Calculations on SrSnSe2 (Cm, monoclinic) with r2SCAN+rVV10 yield a ρ of 5.14 g/cm3. With r2SCAN, we obtain for W4Mo (R-3m) a ρ of 17.41 g/cm3, an energy relative to the most stable decomposition products of 4 meV per atom, an energy of cohesion of 7.50 eV atom⁻¹ and a Fermi-level density of states of 0.40 per eV per atom.